BaBr2·2H2O (C2/c); DFT (r2SCAN); average frequency weighted by the Ba partial VDOS 79 cm^-1; average frequency weighted by the O partial VDOS 377 cm^-1; average frequency weighted by the H partial VDOS 1648 cm^-1; average frequency weighted by the Br partial VDOS 82 cm^-1
SrCu2Al3 (Cmcm); DFT (r2SCAN); N(EF) 0.19 per eV per atom